hexagonal CsBC (space group P6̄m2, no. 187) / DFT (PBEsol) / conventional cell volume 43.07 Å³ / number of formula units Z 1 / volume per atom 14.36 Å³
Al2Ga2PAs3 (space group Pmm2) / HSE06 hybrid DFT / conventional cell volume (8 atoms) 178.4 Å³
Na2ScO2F (space group P-3m1) / BEEF-vdW / conventional cell volume 147.6 Å³ / number of atoms in the cell 12 / volume per atom 12.30 Å³
YVIr2Al (space group I-4m2) / AM05 / conventional cell volume 174.5 Å³ / number of atoms in the cell 10
HfTiMo2S8 (space group C2/m) / PET-MAD-S 1.6 (machine-learned potential) / conventional cell volume 466.8 Å³ / number of formula units Z 2
tetragonal Sr₂CuSeO₆ (space group I4/m, no. 87) / r2SCAN meta-GGA / conventional cell volume (20 atoms) 234.4 Å³
trigonal Mo₃S₂Se₄ (space group P3̄m1, no. 164) / optB86b-vdW / conventional cell volume 174.6 Å³ / number of atoms in the cell 9
monoclinic Tl₃GaCl₆ (space group P2₁/c, no. 14) / DFT (PBE) / conventional cell volume (Z = 2) 620.0 Å³ / volume per atom 31.00 Å³
monoclinic Zn₄Se₂STe (space group Pm, no. 6) / HSE06 hybrid DFT / conventional cell volume 189.8 Å³ / number of formula units Z 1
triclinic KNaP₂O₆ (space group P1, no. 1) / r2SCAN+rVV10 / conventional cell volume (10 atoms) 142.0 Å³
trigonal CuP₂BiSe₆ (space group P3̄1c, no. 163) / MACE-MPA-0+D3(BJ) (machine-learned potential) / conventional cell volume 485.2 Å³ / number of formula units Z 2
orthorhombic TiCo₃Ni₂ (space group Amm2, no. 38) / PET-OMat-S (machine-learned potential) / conventional cell volume (Z = 2) 137.4 Å³
rhombohedral Mg₃ZnO₄ (space group R3̄m, no. 166) / DFT (PBEsol) / conventional cell volume (hexagonal axes) 226.7 Å³ / number of formula units Z 3
orthorhombic ordered Hf₀.₇₅Zr₀.₂₅O₂ (space group Cmmm, no. 65) / MACE-MPA-0 (machine-learned potential) / conventional cell volume (24 atoms) 264.5 Å³
half-Heusler ZrCoSb (space group F-43m) / PBE+U / conventional cell volume 226.0 Å³ / number of formula units Z 4
ZrCo3P2 (space group C2/m) / r2SCAN meta-GGA / conventional cell volume (36 atoms) 438.1 Å³